Computed values

r2SCAN+rVV10 run on Fm-3m Pt(111) on Pm-3m ScPd3(111) finished: W_sep = 4.26 J m⁻², d_min (film–substrate) = 2.77 angstrom, work function difference (film minus the substrate) = 1.32 eV
r2SCAN+rVV10 run on Mn₃Cr₃Ge₂ (R32) finished: formation energy from the elements = 0.1 eV per atom
DD-RSH-CAM run on Ge4Se3S (P-1), Hf on Ge's site, site 2i at 0.24 0.62 0.62 (remark: further charges may be stable) finished: ZPL energy for hole capture by the +1 charge state = 0.78 eV, dFC (hole capture, initial charge state +1) = 0.16 eV, mean energy of the phonons coupled to hole capture by a centre of charge +1 = 29 meV, crossing-point barrier for nonradiative multiphonon hole capture by the center in charge state +1 = 0.60 eV, Eem (radiative h⁺ capture, initial charge +1) = 0.62 eV, luminescence band width at 300 K for capture of a hole by the defect with charge +1 = 0.22 eV
DFT-LDA run on HfCoGe (P4/nmm), Si substituting for Ge, 1 in 8 finished: D(E) averaged from about 0.4 eV below to about 0.4 eV above EF = 0.731 states/eV per atom
r2SCAN+rVV10 run on RbSrAsS₄ (P2₁/m) finished: energy above the ground-state hull = 0.0 meV/atom, cohesive energy Ec = 3.81 eV per atom, mass density = 3.21 g/cm^3
r2SCAN meta-GGA run on SrAg2SiSe2S2 (C2) finished: elastic constant C44 = 22.5 GPa, elastic constant C55 = 16.6 GPa, elastic constant C66 = 15.3 GPa, elastic constant C15 = -13.5 GPa, elastic constant C25 = -3.1 GPa, elastic constant C35 = -10.3 GPa
r2SCAN meta-GGA run on Ba₃RhIn₃ (C2/m) finished: Fermi-level DOS projected onto Ba 5d orbitals (per eV per Ba atom) = 0.43, Fermi-level DOS projected onto Rh 4d orbitals (per eV per Rh atom) = 0.49, Fermi-level DOS projected onto In 5s orbitals (per eV per In atom) = 0.038, Fermi-level DOS projected onto In 5p orbitals (per eV per In atom) = 0.61
r2SCAN meta-GGA run on FeTi₂Si₂ (Immm), sheared by +4.5% between the [001] and [010] axes finished: mean distance to the closest neighbouring atom = 2.365 angstrom, minimum distance from Si to its nearest neighbors = 2.234 angstrom, longest Si bond length in the first coordination shell = 2.701 angstrom
r2SCAN meta-GGA run on YNiZn₄ (P6̄m2) finished: interband ε2 at 3 eV = 13, interband ε2 at 5 eV = 8.8
r2SCAN meta-GGA run on ScMg2Pt (F-43m) finished: lightness (L*) = 72, CIELAB a* (+ red, − green) = -7, b* (CIELAB color) = 1, CIELAB chroma C* = 7
r2SCAN meta-GGA run on La₂IrGa₁₀ (I4/mmm) finished: formation energy from the elements = -0.6 eV per atom
r2SCAN meta-GGA run on AgIn(SeO4)2 (C2/m) (remark: without LO-TO splitting) finished: highest optical phonon frequency at Γ = 952 cm⁻¹
r2SCAN meta-GGA run on YMg₆Cu₆ (Immm) finished: interband ε2 at 3 eV = 9.8, interband ε2 at 5 eV = 4.0
r2SCAN+U run on Y5Mo2O12 (Pmn21) finished: average Bader charge of Y = 2.25 e, average Bader charge of Mo = 2.41 e, average Bader charge of O = -1.34 e
r2SCAN meta-GGA run on CaIr₂Al₅ (Immm) finished: interband ε2 at 0.5 eV = 80, interband ε2 at 0.75 eV = 46, interband ε2 at 1 eV = 38, interband ε2 at 1.25 eV = 30, interband ε2 at 1.5 eV = 21, interband ε2 at 2 eV = 13
DFT (PBEsol) run on FePt₂Zn (P4/mmm) finished: aggregate compressional wave velocity VP = 4.648 km/s, transverse sound velocity vt of the polycrystalline aggregate = 2.398 km/s, elastic Debye temperature θD = 334.1 K
SevenNet-0 (machine-learned potential) run on Mg2LuSbO6 (R3) finished: bulk elastic modulus = 150 GPa
r2SCAN+U run on MgNi₂O₄ (Cm) finished: elastic constant C44 = 52.8 GPa, elastic constant C55 = 60.3 GPa, elastic constant C66 = 77.0 GPa, elastic constant C15 = -25.3 GPa, elastic constant C25 = 30.6 GPa, elastic constant C35 = 4.4 GPa
r2SCAN+rVV10 run on YMg(100)/Hf₅Te₄(110) stack finished: W_sep = 1.60 J m⁻², d_min (film–substrate) = 2.96 angstrom, work function difference (film minus the substrate) = -0.485 eV
r2SCAN+rVV10 run on CsRe₃S₄Br₂ (P2₁/c) finished: electron effective mass along a direction 5° from [100] = 0.99 m₀, effective mass of electrons at an angle of 5° to the normal of the ab plane = 2.0 m₀, conduction-band effective mass along b = 30 m₀
BEEF-vdW run on Nb₅Cd (Cmmm) finished: calculated band-gap energy = 0.0 eV
r2SCAN meta-GGA run on Ti₆FeTe₂ (P6̄2m) finished: Fermi-level DOS projected onto Ti 3d orbitals (per eV per Ti atom) = 0.93, Fermi-level DOS projected onto Fe 3d orbitals (per eV per Fe atom) = 0.59, Fermi-level DOS projected onto Te 5s orbitals (per eV per Te atom) = 0.006, Fermi-level DOS projected onto Te 5p orbitals (per eV per Te atom) = 0.035
DFT (PBEsol) run on Mg4ZnSe5 (R3m), -1.5% uniaxial strain along [1-100] finished: lowest ω_opt(Γ) (< 0 if imaginary) = 29.59 cm⁻¹
HSE06 hybrid DFT run on HgZnTe₂ (R3m) finished: calculated band-gap energy = 0.7 eV